Calculated properties

Crystal & Symmetry & Method & Result \\
\hline
La4YAu2Bi & C2/m & r²SCAN+rVV10 & unit cell volume 963.8 Å³; number of formula units Z 4 \\
HT-TiPtGe & Pnma & PBEsol & volume of the conventional unit cell 183.7 Å³; number of formula units Z 4; volume per atom 15.31 Å³ \\
AlAg$_2$BS$_4$ & I$\bar{4}$ & PBEsol & volume of the unit cell 290.0 Å³; number of formula units Z 2 \\
V$_2$CrAsSe$_2$ & Cmcm & r2SCAN & unit cell volume (Z = 4) 427.4 Å³ \\
intermetallic Sr$_2$Pd$_2$In & C2/c & r²SCAN+rVV10 & unit-cell volume 504.8 Å³; number of formula units Z 4 \\
Ti$_4$TaSi$_5$ (titanium tantalum silicide) & P4/mmm & PET-OMat-S (machine-learned potential) & unit-cell volume (10 atoms) 147.9 Å³ \\
BaCuScSe$_3$ (barium copper scandium selenide) & P2$_1$/m & PET-MAD-S 1.6 (machine-learned potential) & volume of the unit cell (12 atoms) 302.3 Å³ \\
KClF$_2$ & I4/mcm & r²SCAN+rVV10 & volume of the unit cell 294.4 Å³; number of atoms in the cell 16 \\
Al$_2$NP & P3m1 & PET-OMAD-S+D3(BJ) (machine-learned potential) & volume of the unit cell 58.40 Å³; number of formula units Z 1; volume per atom 14.60 Å³ \\
intermetallic Mg$_2$CdSc$_6$Hg$_3$ & Cmmm & PBEsol & unit cell volume (Z = 2) 510.5 Å³ \\
intermetallic Ba$_2$Mg$_4$PdPt & Pm & MACE-MPA-0 (machine-learned potential) & volume of the unit cell 660.3 Å³; number of formula units Z 3 \\
ScZrN$_2$ (scandium zirconium nitride) & P$\bar{3}$m1 & r2SCAN & unit cell volume 281.5 Å³; number of formula units Z 6; volume per atom 11.73 Å³ \\
KMgAlAs$_2$ (potassium magnesium aluminum arsenide) & Cccm & HSE06 & cell volume V (Z = 4) 517.8 Å³ \\
cesium antimony bromide & P$\bar{3}$m1 & PBEsol & unit cell volume (Z = 1) 515.6 Å³ \\
changchengite (IrBiS) & - & r²SCAN+rVV10 & unit-cell volume 234.2 Å³; number of formula units Z 4; volume per atom 19.52 Å³ \\
RuNiGe2 & P4/mmm & PET-OMat-S (machine-learned potential) & cell volume V 54.19 Å³; number of formula units Z 1 \\
Cu$_2$RuO$_5$ (copper ruthenium oxide) & Imma & r2SCAN & unit-cell volume 404.2 Å³; number of atoms in the cell 32 \\
Cu2SnTe3 & Imm2 & PET-OMat-S (machine-learned potential) & unit cell volume 352.9 Å³; number of atoms in the cell 12 \\
NaLaOsH$_6$ (sodium lanthanum osmium hydride) & F$\bar{4}$3m & PBEsol+D3(BJ) & unit cell volume (36 atoms) 367.7 Å³ \\
CSi$_2$ & P3m1 & r2SCAN & conventional cell volume (Z = 2) 76.60 Å³ \\
intermetallic W$_7$Mo & P$\bar{4}$m2 & PBEsol & unit cell volume 127.2 Å³; number of atoms in the cell 8 \\
Pb$_7$S$_5$Se$_2$ & R3m & PBEsol & volume of the conventional unit cell (hexagonal axes) 1185 Å³; number of atoms in the cell 42 \\
orthorhombic lanthanum lutetium oxide & - & PBE & volume of the unit cell 293.9 Å³; number of atoms in the cell 20 \\
NaBaCoH$_6$ (sodium barium cobalt hydride) & F$\bar{4}$3m & MACE-MPA-0 (machine-learned potential) & unit cell volume (36 atoms) 441.4 Å³; volume per atom 12.26 Å³ \\